{"compound": "Ge3Bi10Se2Te21", "space_group": "P3", "system": "close pair", "method": "r²SCAN+rVV10", "remark": "doubtful: the cell, or its vacuum, may be too small for this result", "E(pair) − E(isolated defects) [eV]": -0.418}
{"compound": "Al4Au7PtHf4", "space_group": "Imm2", "system": "close pair", "method": "HSE06", "remark": "doubtful: it includes the strain energy of another functional's geometry", "E(pair) − E(isolated defects) [eV]": 0.136}